Computed values

Formula; Space group; Case; Method; Remark; Result
chalcopyrite CdSnP2; I-42d; -; r²SCAN+rVV10; -; "Cd phonon band center 99 cm-1; Sn phonon band center 136 cm-1; P phonon band center 286 cm-1"
WMn2Ge; P4/mmm; -; DFT-LDA; -; elastic Debye temperature θ_D 426.6 K
Y3AgSiS7; P63; -; r2SCAN meta-GGA; -; calculated band-gap energy 2.20 eV
Ag(111) on SrSnO3(001) (orthorhombic perovskite structure); -; -; r²SCAN+rVV10; -; equilibrium interface separation d_eq 1.87 Å
Ca5Mg4Zn; P4/mmm; -; r2SCAN meta-GGA; -; enthalpy of formation -0.10 eV/atom
cubic NaRaIrH6; No. 216; -; r2SCAN meta-GGA; -; "main component V_zz of the EFG tensor at Na 0.00 ×10²¹ V/m²; main component V_zz of the EFG tensor at Ra 0.00 ×10²¹ V/m²; main component V_zz of the EFG tensor at Ir 0.00 ×10²¹ V/m²; main component V_zz of the EFG tensor at H 1.17 ×10²¹ V/m²; η_Q(H) 0.18; absolute value of eQV_zz/h at the hydrogen nucleus 0.081 MHz"
Na2Co(HPO3)2; P212121; -; r²SCAN+U and HSE06; signs depend on the cell's orientation; "piezo constant e14 0.06 C/m²; piezo constant e25 0.04 C/m²; piezo constant e36 0.00 C/m²"
triclinic C9H8BrN3O; No. 2; -; r²SCAN+rVV10; -; "n(N 2p) per atom summed over filled states 3.1; occupied N 2p band centre relative to the VBM -4.70 eV; n(Br 4p) per atom summed over filled states 5.0; occupied Br 4p band centre relative to the VBM -1.80 eV"
Sr2InHfO6; P21/c; -; HSE06 hybrid DFT; -; calculated band gap in one spin channel 6.00 eV
Mg5Ag; R32; -; r2SCAN meta-GGA; -; "color coordinate L* 95; a* value 0.00; yellowness (b*) 0.00; colour coordinate C* (CIELAB) 1"
tetragonal Pd6CuAs; No. 139; -; r2SCAN meta-GGA; -; "average Bader charge of Pd -0.09 e; average Bader charge of Cu 0.32 e; average Bader charge of As 0.21 e"
monoclinic Tl2Ti5O11; No. 12; (110) face; r²SCAN+U+rVV10; -; specific surface energy 0.86 J m-2